{"compound": "CoCrP2", "space_group": "P21/m", "system": "(010) surface, 6.1 Å film", "method": "DFT (r2SCAN)", "remark": "doubtful: it includes the strain energy of another functional's geometry", "surface energy per unit area [J/m2]": 1.83}
{"compound": "InBSb2", "space_group": "P3m1", "system": "(11-20)-oriented surface, 4.0 Å thick film", "method": "DFT (r2SCAN)", "surface energy per unit area [J/m2]": 0.20}
{"compound": "Ti2In5", "space_group": "P4/mbm", "system": "(100)-oriented surface, 5.0 Å thick film", "method": "hybrid DFT (HSE06)", "remark": "doubtful: it includes the strain energy of another functional's geometry", "surface energy per unit area [J/m2]": 1.26}
{"compound": "Cu3VSe2S2", "space_group": "Cmm2", "system": "(001)-oriented surface", "method": "DFT (r2SCAN)", "surface energy per unit area [J/m2]": 0.53}
{"compound": "Ba3Ru2O9", "space_group": "R-3c", "system": "(10-11)-oriented surface, terminated by O (out of BaO2) over BaO (out of BaO2) and O", "method": "DFT (r2SCAN)", "surface energy per unit area [J/m2]": 0.66}
{"compound": "Sc3Ni2", "space_group": "R-3", "system": "(11-20)-oriented surface, non-spin-polarized", "method": "DFT (r2SCAN)", "surface energy per unit area [J/m2]": 1.38}
{"compound": "Ho2ZnSb4", "space_group": "P-4m2", "system": "(112) surface", "method": "DFT (r2SCAN)", "surface energy per unit area [J/m2]": 0.72}
{"compound": "Ga2SnTe", "space_group": "I-42d", "system": "(102)-oriented surface", "method": "r²SCAN+rVV10", "surface energy per unit area [J/m2]": 0.65}
{"compound": "LaNi2B2C", "space_group": "I4/mmm", "system": "(213)-oriented surface, non-spin-polarized", "method": "DFT (r2SCAN)", "surface energy per unit area [J/m2]": 1.61}
{"compound": "RuSi4P4", "space_group": "P1", "system": "(102)-oriented surface", "method": "DFT (r2SCAN)", "remark": "may be polar", "surface energy per unit area [J/m2]": 1.49}
{"compound": "Ni5Pd7", "space_group": "C2/m", "system": "(40-3)-oriented surface", "method": "DFT (r2SCAN)", "surface energy per unit area [J/m2]": 1.59}
{"compound": "Ta4WGeB2", "space_group": "I4/mcm", "system": "(103)-oriented surface", "method": "DFT (r2SCAN)", "surface energy per unit area [J/m2]": 3.19}
{"compound": "LuHO", "space_group": "P21/c", "system": "(111)-oriented surface", "method": "DFT (r2SCAN)", "surface energy per unit area [J/m2]": 0.98}
{"compound": "Pd5Au5In2", "space_group": "C2/m", "system": "(20-1) surface", "method": "DFT (r2SCAN)", "surface energy per unit area [J/m2]": 1.19}
{"compound": "γ-GaSe", "space_group": "R3m", "system": "(0001) surface", "method": "r²SCAN+rVV10", "surface energy per unit area [J/m2]": 0.13}
{"compound": "Ti3O5(OH)2", "space_group": "Cm", "system": "(110)-oriented surface", "method": "DFT (r2SCAN)", "surface energy per unit area [J/m2]": 0.64}
{"compound": "AgAlTe2", "space_group": "I-42d", "system": "(101) surface", "method": "DFT (r2SCAN)", "surface energy per unit area [J/m2]": 0.33}
{"compound": "Mn3GaN", "space_group": "Pm-3m", "system": "(110)-oriented surface, terminated by half a plane of Mn over MnGaN", "method": "DFT (r2SCAN)", "surface energy per unit area [J/m2]": 1.46}
{"compound": "SrLaO4", "space_group": "Cm", "system": "(010)-oriented surface, 8.1 Å thick film", "method": "HISS", "remark": "doubtful: it includes the strain energy of another functional's geometry", "surface energy per unit area [J/m2]": 0.70}
{"compound": "Se2I2", "space_group": "Aea2", "system": "(120)-oriented surface", "method": "r²SCAN+rVV10", "surface energy per unit area [J/m2]": 0.20}
{"compound": "GaAlSb2", "space_group": "I-42d", "system": "(110) surface", "method": "r²SCAN+rVV10", "surface energy per unit area [J/m2]": 0.72}
{"compound": "ZrRhZnIn", "space_group": "F-43m", "system": "(110)-oriented surface, 9.1 Å thick film", "method": "r²SCAN+SOC", "remark": "doubtful: it includes the strain energy of another functional's geometry", "surface energy per unit area [J/m2]": 1.46}
{"compound": "Li4UO5", "space_group": "I4/m", "system": "(110)-oriented surface, 9.5 Å thick film", "method": "DFT-PBEsol", "surface energy per unit area [J/m2]": 0.53}
{"compound": "V6CoPd", "space_group": "Pm-3", "system": "(312)-oriented surface", "method": "DFT (r2SCAN)", "surface energy per unit area [J/m2]": 2.65}